SnCd2GeP4 [I-4], holes by r²SCAN with spin–orbit coupling (remark: The undoped crystal's own electrons and holes change the coefficient by 10 μV/K or more up to 10¹⁸ per cm³ at 900 K, and the second set's often at heavier doping and lower temperature too. Those values hang on the gap, and on giving electrons and holes the same relaxation time. r2SCAN usually makes a gap too narrow. HSE06 gives these bands a gap of 1.44 eV) => peak thermoelectric power factor per relaxation time at 300 K 13 ×10¹⁰ W/(m K² s), peak thermoelectric power factor per relaxation time at 600 K 39 ×10¹⁰ W/(m K² s), peak thermoelectric power factor per relaxation time at 900 K 66 ×10¹⁰ W/(m K² s)
W3V5 [Cmmm] by r²SCAN => shear modulus G 66.6 GPa, Young's modulus 183 GPa, ν 0.37, theoretical density 11.7 g/cm³, bulk modulus under hydrostatic loading 238 GPa, elastic anisotropy (universal index) 0.54
CrMo3B4 [Imm2] by r²SCAN => Mo-4d N(EF) per eV per Mo atom 0.44, Cr-3d N(EF) per eV per Cr atom 0.92, B-2p N(EF) per eV per B atom 0.067
Sr2CaO3 [Fddd], at 300 K by r²SCAN => lattice thermal conductivity κL 6.2 W/m-K, isotopically pure lattice thermal conductivity 6.2 W/m-K, lattice thermal conductivity κL for 100 nm grains 3.3 W/m-K, lattice thermal diffusivity 2.7 mm²/s, volumetric heat capacity at constant volume 2.28 MJ/(m³ K), heat-capacity-weighted anharmonic linewidth (% of frequency) 2.8
TiF4 [Pnma], Vac_F defect, 4c site (0.3, 0.25, 0.42) by r²SCAN+rVV10 with HSE06 band edges (remark: further charges may be stable) => ZPL energy for hole capture by the 0 charge state 5.13 eV, lattice relaxation energy for hole capture by the 0 charge state 1.10 eV, average phonon energy for hole capture in charge state 0 79 meV, classical activation energy for non-radiative capture of a hole by the defect with charge 0 3.69 eV, luminescence peak if a centre of charge 0 captures a hole radiatively 4.03 eV, FWHM at 300 K of the luminescence from hole capture by a centre of charge 0 0.73 eV
RuNb3 [Fm-3m] by mBEEF => atomic volume 16 Å³/atom
Zr6MnBi2 [P-62m] by r²SCAN => elastic tensor component C11 174 GPa, elastic tensor component C12 82.0 GPa, elastic tensor component C13 70.8 GPa, elastic tensor component C33 119 GPa, elastic tensor component C44 70.1 GPa
SrPdZn2Ge [Imm2] by r²SCAN => reflectance at 450 nm 57 %, reflectance at 550 nm 58 %, reflectance at 633 nm 56 %, reflectance at 650 nm 56 %
orthorhombic ZnCu2GeS4, Vac_Ge^{×} defect, germanium-rich environment by r²SCAN => unrelaxed defect formation energy 3.86 eV
vacancy-ordered double perovskite Rb2SnBr6 [Fm-3m] by MS2 => atomic volume 35 Å³/atom
Zn3PtNi [C2/c] by r²SCAN => avg. Bader charge (Ni) -0.09 e, avg. Bader charge (Pt) -1.03 e, avg. Bader charge (Zn) 0.37 e
Sc3GeSe2 [Immm] by HSE12 => density of states N(E) averaged over approximately EF ± 0.2 eV 0.236 states/eV per atom
SnAt2 [P-3m1] by r²SCAN => incompressibility 10 GPa
MgCu3 [Pm-3m] by HSE (remark: doubtful) => average band velocity magnitude at EF 13.96 10⁵ m/s
C10H6Tl2F4N4 [C2/m], at 1 GPa by HSE06+D3(BJ) => calculated band gap Eg 3.0 eV
Ga2Ca2BaGe2 [Immm] by r²SCAN => number of 4s electrons per germanium atom in filled states 1.5, Ge 4s-band center vs. EF (occupied states) -8.21 eV, number of 4p electrons per germanium atom in filled states 3.7, Ge 4p-band center vs. EF (occupied states) -1.97 eV